[r²SCAN] Ni5Ga3Ge2 (Cmcm): unit-cell volume = 511.2 Å³, number of formula units Z = 4, volume per atom = 12.78 Å³
[r²SCAN] L21 GaTaNi2: cell volume (16 atoms) = 207.7 Å³
[r²SCAN] NaZn2InTe4 (Pmn21): volume of the conventional unit cell (Z = 2) = 530.1 Å³
[r2SCAN+D3(BJ)] rock-salt LaSe (Fm-3m): unit cell volume (8 atoms) = 224.2 Å³
[Stillinger-Weber (force field)] Zn5S4Se (R3m): volume of the conventional unit cell (hexagonal axes) = 613.0 Å³, number of atoms in the cell = 30, volume per atom = 20.43 Å³
[PBE] Tl2WO4 (thallium tungstate) (C2/m): cell volume V = 609.8 Å³, number of formula units Z = 4
[HSE06] UHfN2 (R-3m): cell volume (hexagonal axes, 12 atoms) = 155.8 Å³
[PET-OMAD-S (machine-learned potential)] cubic perovskite strontium hafnate: unit cell volume (Z = 1) = 68.75 Å³